Computed values

Task: estimate the HSE06 hybrid DFT result for CdHg4S6Zn (Cm, #8).
Answer: volume of the conventional unit cell (Z = 2) 594.3 Å³

Q: What does rev-vdW-DF2 give for MoReTe4 (P-6m2, #187)?
A: The volume of the conventional unit cell (Z = 1) is 153.0 Å³.

Q: What does r2SCAN+rVV10 give for SrGePN3 (P21)?
A: The volume of the conventional unit cell is 682.6 Å³, the number of formula units Z is 8 and the volume per atom is 14.22 Å³.

Q: What does r2SCAN+D3(BJ) give for BiLaO4 (I41/a, #88)?
A: The volume of the conventional unit cell (24 atoms) is 355.9 Å³.

Task: estimate the r2SCAN meta-GGA result for Cu3GaZr2 (Fmmm, #69).
Answer: volume of the conventional unit cell 758.0 Å³, number of atoms in the cell 48 and volume per atom 15.79 Å³

Task: estimate the r2SCAN+rVV10 result for AuRb3 (Cmcm, #63).
Answer: volume of the conventional unit cell 858.2 Å³ and number of formula units Z 4

Task: estimate the r2SCAN+rVV10 result for Cl10ORe2Tl3 (I4/mmm, #139).
Answer: volume of the conventional unit cell (Z = 2) 833.0 Å³

Q: What does DFT-LDA give for gallium(III) arsenide?
A: The volume of the conventional unit cell (8 atoms) is 175.7 Å³.

Q: What does DFT-LDA give for vacancy-ordered double perovskite cesium tin(IV) chloride?
A: The volume of the conventional unit cell (Z = 4) is 1007 Å³.

Task: estimate the r2SCAN meta-GGA result for CaCu2Se4Sn (I-42m, #121).
Answer: volume of the conventional unit cell (16 atoms) 412.3 Å³

Task: estimate the DFT (PBEsol) result for Fe5GaIr2Ni4 (P1, #1).
Answer: volume of the conventional unit cell (12 atoms) 139.5 Å³

Task: estimate the PBE+U result for MnO2Rb (P1, #1).
Answer: volume of the conventional unit cell 434.4 Å³ and number of formula units Z 6

Q: What does vdW-DF-cx give for gamma'-MoC (P63/mmc)?
A: The volume of the conventional unit cell (8 atoms) is 82.72 Å³.

Q: What does r2SCAN+rVV10 give for AgAuIn2Se4 (I-42m)?
A: The volume of the conventional unit cell is 437.8 Å³ and the number of formula units Z is 2.

Q: What does r2SCAN meta-GGA give for HfN2Nb2O6Ti (P-1, #2)?
A: The volume of the conventional unit cell is 256.6 Å³ and the number of formula units Z is 2.

Q: What does HSE06 hybrid DFT give for Zn3STe2 (Cc)?
A: The volume of the conventional unit cell (Z = 4) is 616.3 Å³ and the volume per atom is 25.68 Å³.

Task: estimate the SevenNet-l3i5 (machine-learned potential) result for ordered Hf0.75Ti0.25S2 (I-42m, #121).
Answer: volume of the conventional unit cell (24 atoms) 487.2 Å³

Q: What does optB88-vdW give for Ag (Fm-3m)?
A: The volume of the conventional unit cell (4 atoms) is 71.18 Å³ and the volume per atom is 17.80 Å³.

Task: estimate the DFT (PBE) result for Al2CuNi (P4mm, #99).
Answer: volume of the conventional unit cell 52.72 Å³ and number of formula units Z 1

Task: estimate the r2SCAN+rVV10 result for Bi2GeIn2 (P-1, #2).
Answer: volume of the conventional unit cell 282.3 Å³ and number of formula units Z 2

Task: estimate the r2SCAN+rVV10 result for RbLiHgS2 (I-4m2).
Answer: volume of the conventional unit cell 237.8 Å³ and number of formula units Z 2

Task: estimate the r2SCAN meta-GGA result for NiCN2 (P-6m2).
Answer: volume of the conventional unit cell (8 atoms) 78.89 Å³

Q: What does r2SCAN+U give for LiMnCl3 (R3c)?
A: The volume of the conventional unit cell (hexagonal axes, Z = 6) is 614.1 Å³ and the volume per atom is 20.47 Å³.

Q: What does r2SCAN+D3(BJ) give for ferrous sulfide (P4/nmm, #129)?
A: The volume of the conventional unit cell (4 atoms) is 62.94 Å³.